Calculations on Rb<sub>2</sub>Ba<sub>2</sub>Te<sub>3</sub> [I2<sub>1</sub>3, No. 199] with HSE06 under pressure (with r2SCAN+rVV10's cells and pressures) yield a least direct HSE06 gap's slope with the logarithm of the volume of 0.46 eV.